{"formula": "Fe2K2Rb4O5", "sg": "Cm", "xc": "SOGGA", "maximum spin magnetic moment on a single atom [μB]": 3.218}
{"formula": "VK2Br6(110)", "sg": "C2/m", "case": "11.7 Å thick film", "xc": "vdW-DF2", "maximum spin magnetic moment on a single atom [μB]": 1.263}
{"formula": "CoC4N2H4F2", "sg": "Cmmm", "xc": "SOGGA11", "remark": "not the ground state", "maximum spin magnetic moment on a single atom [μB]": 2.710}
{"formula": "PdMnSeS3", "sg": "Cm", "case": "uniaxial strain ∥ [010]: -0.8%", "xc": "r2SCAN+rVV10", "maximum spin magnetic moment on a single atom [μB]": 3.164, "strain energy per atom [meV atom⁻¹]": 0.397, "axial stress under uniaxial loading (tensile positive) [GPa]": -0.877}